Calculated properties

According to DFT-r2SCAN, Al2GaN3 (space group I4/mmm) has a conventional cell volume of 103.7 Å³ and a number of formula units Z of 2.